Calculations on BaTeSe2 (P2/m) with r2SCAN+rVV10 yield a Te–Se nearest-neighbor distance of 2.82 Å and a Ba–Se nearest-neighbor distance of 3.39 Å.
Calculations on AlB2-type VB2 with MS2 yield a G_iso of 262 GPa, an E_iso of 608 GPa, an isotropic transverse contraction ratio of 0.162, a C11 of 737 GPa, a C12 of 118 GPa and a C13 of 130 GPa. Measurements on VB2 (P6/mmm) find a Young's modulus of 510 GPa.
Calculations on Si vacancy in chalcopyrite CdSiAs2 (I-42d) with r2SCAN with HSE06 band edges (remark: further charges may be stable) yield a zero-phonon line for hole capture in charge state -3 of 0.95 eV, a lattice relaxation energy for hole capture by the -3 charge state of 0.12 eV, an average phonon energy ⟨ħω⟩ for hole trapping at a defect of charge -3 of 18 meV, a lower-bound Huang-Rhys factor for capture of a hole by the defect with charge -3 of 7.1, a classical energy barrier for hole capture by multiphonon emission at charge -3 of 1.36 eV and an emission maximum assuming radiative hole capture by a center of charge -3 of 0.82 eV.
Calculations on Nb4MoIr3 (I4/mmm) with r2SCAN meta-GGA yield a formation energy of -0.3 eV per atom.
With r2SCAN meta-GGA, we obtain for Ba3CaPa2N6 (C2/m) a m_e*[010] of 0.33 m_0, an electron effective mass m_e* at 2° from c of 0.40 m_0 and a m_n* at 2° to the bc-plane normal of 1.4 m_0.
With MN12-SX, we obtain for Hf3SSe2Te3 (P3m1) a density of states within about 0.2 eV of the Fermi energy of 0.115 states/eV per atom.
Calculations on P-site Se (Se_P) in CoP3 skutterudite (growth conditions most conducive to defect formation) with r2SCAN with HSE06 band edges (remark: further charges may be stable) yield a charge-state +1 formation energy (E_F at the VB maximum) of 1.07 eV and a charge-state -1 formation energy (E_F at the VB maximum) of 1.30 eV.
Calculations on ZrRhPdAg (Pmmm) with r2SCAN meta-GGA yield a unit-cell parameter a of 3.729 Å, a lattice parameter b of 4.058 Å, a c lattice constant of 4.307 Å, a D_calc of 10.41 g/cm3, a mean nearest-neighbour distance of 2.756 Å and an average bond length from Zr to its 12 closest atoms of 2.854 Å.
Calculations on TiAu2 (I4/mmm) with r2SCAN meta-GGA yield a wavenumber of the lowest-lying optical phonon at the Brillouin zone centre (negative if imaginary) of 115.9 1/cm.
Calculations on Mn3Fe2Nb(PO4)6 (P1) with HSE06 hybrid DFT yield a max. abs. magnetic moment per Fe atom (within atomic spheres) of 3.46 μ_B and a max. abs. magnetic moment per Mn atom (within atomic spheres) of 3.32 μ_B.
Calculations on CsPt(PO4)2 (R-3) with HSE06 hybrid DFT yield a max. abs. magnetic moment per Pt atom (within atomic spheres) of 0.27 μ_B.
With r2SCAN meta-GGA, we obtain for the (100) MoSi2 surface (Pnma) a surface energy γ of 2.5 J/m^2.
With r2SCAN+rVV10, we obtain for R-3m Bi2Te2Se(0001) on Fm-3m BaF2(111) a W_sep of 0.300 J/m^2, a shortest nearest-neighbor distance across the interface of 3.50 Å and a potential step due to the interface dipole of 0.0720 eV.
Calculations on AgMnZrS4 (Imma) with r2SCAN meta-GGA yield a G-modulus of 21.6 GPa, a modulus of elasticity of 58.8 GPa, a Poisson's ratio ν of 0.36, a D_calc of 4.31 g/cm3, a modulus of hydrostatic compression of 68.5 GPa and a universal anisotropic index of 1.0.
Calculations on the (0001) Sc6O surface (P-31m) with r2SCAN+rVV10 yield a surface energy γ of 1.5 J/m^2.
With DFT-LDA, we obtain for Sc5CoAg4 (P4/mmm) a magnetization M of 0.0 μB per atom.
Calculations on Ni9Pt2Ge (P4/mmm) with r2SCAN meta-GGA yield a DOS at E_F with SOC of 1.08 per eV per atom.
With r2SCAN meta-GGA, we obtain for La5Sb (Cmmm) a formation energy of -0.4 eV per atom.
Calculations on CuCrP2S6 (P21/c) with r2SCAN+rVV10 shifted to the HSE06 gap yield a calculated absorption edge offset above E_g of 0.06 eV, an absorption threshold for vertical transitions at α = 10 μm⁻¹ of 2.65 eV, a linear absorption coefficient (direct transitions, 589 nm) of 0.00 per μm and a limiting efficiency of a 0.5-micrometre-thick solar cell based on the direct absorption spectrum of 14.6 %.
Calculations on YAg3Te3 (R3m) with r2SCAN+rVV10 yield a cell volume per atom of 29 Å³ per atom.
With MACE-MPA-0 (machine-learned potential), we obtain for Na4AuHCl2 (P2/m) (remark: without LO-TO splitting) a highest phonon wavenumber at q = 0 (without LO–TO splitting) of 509 1/cm.
With r2SCAN+rVV10, we obtain for the C(0001) [P63/mmc]/SrGa2Te4(010) [Cccm] interface (remark: this method failed a lab check: work of separation) a W_sep of 0.272 J/m^2.
With r2SCAN meta-GGA, we obtain for Ga-site Cu adjacent to As-site O (Cu_Ga–O_As) in GaAs an E_b ((Cu_Ga–O_As)^× from Cu_Ga′ + O_As^•, positive means attraction) of 0.89 eV and an E_b ((Cu_Ga–O_As)′ from Cu_Ga′′ + O_As^•, positive means attraction) of 1.17 eV.
Calculations on Ge2Ta2O8(SO4) (Cc) with r2SCAN meta-GGA yield a maximum polar LO phonon wavenumber of 1248 1/cm.
With PBEsol+DMFT, we obtain for VFe3 (Pm-3m) (+1% strain along the [111] axis, no transverse cell relaxation) a calculated bandgap energy of 0.0 eV.
Calculations on Zr2MnSi2 (P4/mbm) with r2SCAN meta-GGA yield a volume-specific absorption cross-section σ_abs/V of a small sphere in H₂O (400–700 nm) of 14 μm²/μm³ and a volume-specific absorption cross-section σ_abs/V of a small sphere in H₂O (700–1350 nm) of 4.9 μm²/μm³.
With PBEsol+D3(BJ), we obtain for NaLi3O2 (Pn-3m) a formation energy of -1.7 eV per atom.
With r2SCAN meta-GGA, we obtain for the (10-10) Fe2Al surface (P-3m1) (outermost layer a half-occupied layer of Al, subsurface Fe) a local magnetic moment of the topmost Fe atoms of 2.88 μ_B.
With LDA (VWN), we obtain for HfMn2O6 (P-31m) (remark: not the ground state) a maximum local spin moment of 2.532 μ_B.
With r2SCAN meta-GGA, we obtain for InIrSe3 (C2/m) (temp. 600 K) a single-grain lattice thermal conductivity κ_l (a axis, 100 nm grain) of 3.0 W/mK, an intragranular κ_lat along the b axis (grain size 100 nm) of 2.6 W/mK and a κ_L ∥ c (within one 100 nm grain) of 1.4 W/mK.
Calculations on Ba2ThTiS6 (C2/m) with r2SCAN+rVV10 shifted to the HSE06 gap yield a refractive index at 589 nm nearly normal to the ab plane of 3.33, a refractive index at 589 nm for light polarized at 6° to a of 3.44 and a n_b(589 nm) of 3.53.
With r2SCAN meta-GGA, we obtain for GaSiSb (P-3m1) (on the lattice of GaGeSb) (remark: without LO-TO splitting) a highest phonon wavenumber at q = 0 (without LO–TO splitting) of 392 1/cm.